First-principles data

## SbP3Se9 [Cc], 121Sb Mössbauer spectrum
r²SCAN+rVV10 results
Sb isomer shift δ (vs. InSb): -5.22 mm/s
Sb quadrupole interaction eQV_zz: 7.92 mm/s
antimony electric field gradient (Vzz): -18.1 ×10²¹ V/m²
asymmetry parameter η of the Sb EFG tensor: 0.24